We ran DFT-r2SCAN on Be2Nb2O5 in R3m, no. 160 and found that its conventional cell volume (hexagonal axes, 27 atoms) is 275.7 Å³ and its volume per atom is 10.21 Å³.
We ran DFT-PBEsol on HgZnSnSe4 in I-4 and found that its unit cell volume is 374.9 Å³ and its number of atoms in the cell is 14.
We ran r2SCAN+D3(BJ)-ATM on Rb2VCl4Br2 in I4/mmm and found that its conventional cell volume (18 atoms) is 504.8 Å³.
When Sr2GaNbO6 in Fm-3m, no. 225 is calculated with optB88-vdW, the volume of the unit cell is 506.5 Å³ and the number of atoms in the cell is 40.
When lutetium sesquioxide (Lu2O3) in R-3c, no. 167 is calculated with MACE-MPA-0 (machine-learned potential), the unit cell volume (hexagonal axes, Z = 6) is 407.5 Å³ and the volume per atom is 13.58 Å³.
We ran DFT-PBE on Er2YCo in Pnma, no. 62 and found that its unit cell volume is 400.8 Å³ and its number of formula units Z is 4.
When ZnHg3Se2Te2 in Cmm2, no. 35 is calculated with DFT-PBEsol, the unit-cell volume is 477.4 Å³ and the number of formula units Z is 2.
When defect chalcopyrite ZnGa2Se4 in I-4 is calculated with DFT-r2SCAN, the cell volume is 338.8 Å³ and the number of formula units Z is 2.
When Sr2CuSb in Fm-3m, no. 225 is calculated with r2SCAN+D3(BJ), the unit cell volume (Z = 4) is 470.5 Å³ and the volume per atom is 29.40 Å³.
We ran r2SCAN+U on Sr3Ca4PbCo4(PO4)8 in P1, no. 1 and found that its unit cell volume (Z = 1) is 659.9 Å³.
We ran DFT-r2SCAN on Tl2HfF6 in R3m, no. 160 and found that its cell volume V (hexagonal axes) is 625.6 Å³, its number of formula units Z is 3 and its volume per atom is 23.17 Å³.
When Nb3P in I-4, no. 82 is calculated with DFT-r2SCAN, the volume of the conventional unit cell (32 atoms) is 527.4 Å³.
When LiHgSn2P2 in P-3m1, no. 164 is calculated with DFT-r2SCAN, the unit cell volume is 138.8 Å³ and the number of atoms in the cell is 6.
When MgAg2SiSe4 in I-4, no. 82 is calculated with PET-OMat-S (machine-learned potential), the unit cell volume is 412.5 Å³ and the number of atoms in the cell is 16.
When Pb2ZrHfO6 in P4mm, no. 99 is calculated with DFT-PBEsol, the unit cell volume (10 atoms) is 142.1 Å³.
When Zr5Sc3Pb8 in Cm, no. 8 is calculated with DFT-r2SCAN, the cell volume V is 793.5 Å³ and the number of formula units Z is 2.